First-principles data

| Formula | Space group | System | Theory | Remark | Result |
|---|---|---|---|---|---|
| orthorhombic BaCuCO3F2 | #57 | - | r²SCAN | - | mean on site force constant (Ba) 79 N/m; mean on site force constant (Cu) 236 N/m; mean on site force constant (C) 906 N/m; mean on site force constant (O) 407 N/m; mean on site force constant (F) 85 N/m |
| Na3CaB5O10 | P-1 | - | r²SCAN | - | bulk modulus 49 GPa |
| BaPt5Au7 | Imm2 | - | r²SCAN | - | unscreened plasma energy of free electrons 4.08 eV; least unscreened plasma energy over polarisations 3.76 eV; plasmonic quality −ε1/ε2 at 633 nm 0.29; sunlight absorbed by an opaque piece 39 %; daylight through a 10 nm film 29 %; width of hyperbolic range 0.00 eV |
| hexagonal sodium beryllium phosphide (NaBeP) | #187 | - | r²SCAN | - | lowest optical phonon at the zone centre (negative if imaginary) 152.2 cm⁻¹ |
| AsTe | Fm-3m | +2.4% shear strain between [001] and [110] | LDA | doubtful: the k-mesh, or the interpolation on it, may be too coarse | energy relative to the unstrained cell 0.156 meV/atom; shear stress 0.149 GPa |
| Li3Pd2Sn | Fddd | - | r²SCAN | - | states at the Fermi level 0.25 per eV per atom |
| trigonal MnRb3Ge2Br9 | #164 | - | HSE | - | sizes of the largest moments within atomic spheres (Mn) 4.51 μB |
| monoclinic manganese vanadium oxide (Mn2VO5) | #15 | - | r2SCAN+U | - | elastic constant (C11) 239 GPa; elastic constant (C12) 105 GPa; elastic constant (C13) 71.4 GPa; elastic constant (C22) 178 GPa; elastic constant (C23) 64.7 GPa; elastic constant (C33) 150 GPa |
| PbN2Br2 | C2/m | - | r2SCAN+rVV10 | - | volume 31.0 Å³/atom |
| anatase titanium dioxide | - | N dopant on an O site adjacent to an Y dopant on a Ti site | HSE | N_O–Y_Ti(+6) may not be converged; the host may rearrange around N_O–Y_Ti(+6); shallow levels aren't counted | highest stable charge 6 e |
| monoclinic Ag-In-Bi compound AgIn4Bi | #12 | - | r²SCAN | - | absorption of a small sphere in water (400 to 700 nm) 8.1 μm²/μm³; absorption of a small sphere in water (700 to 1350 nm) 1.9 μm²/μm³ |
| LaScO3/BaTiO3 heterojunction, coherently strained to (001)-oriented BaTiO3 | - | - | a dielectric-dependent hybrid + SOC | this method failed a lab check: barrier for electrons | electron barrier from the first layer into the second -2.801 eV |